DFT results

crystal; symmetry; system; theory; result
alpha-lithium aluminum hexahydride; -; hole-type charge carriers; HSE06 with spin–orbit coupling; "peak relaxation-time-normalized power factor at 300 K 22 ×10¹⁰ W/(m K² s); peak relaxation-time-normalized power factor at 600 K 53 ×10¹⁰ W/(m K² s); peak relaxation-time-normalized power factor at 900 K 80 ×10¹⁰ W/(m K² s)"
CoGeTe; Pbca, #61; -; r²SCAN; formation energy per atom -0.1 eV/atom
Pd4Au3Zn; I4/mmm; -; r²SCAN; "optical dielectric constant (real part, 633 nm) -8.6; imaginary relative permittivity (2nk) at 633 nm 18"
Rh₅Ti₃; Pbam, #55; -; r²SCAN; nearest-neighbour Ti–Rh distance 2.52 Å